First-principles data

[r2SCAN+U] RbK2GdCr2O8 (space group C2): m*_DOS (electrons) = 7.5 m_0, 300 K effective density of conduction-band states N_C = 5.1e+20 cm^-3, splitting between the lowest CB and the next like-spin CB = 0.01 eV, E_CBM(opposite spin) − E_CBM = 0.79 eV, effective hole mass = 5.8 m_0, m_h* (DOS) = 7.7 m_0
[r2SCAN+rVV10] tetragonal HfO2(100)/cubic In2O3(110) stack: separation work = 3.02 J m-2, shortest interfacial contact distance = 2.07 Å, potential step due to the interface dipole = -0.07 eV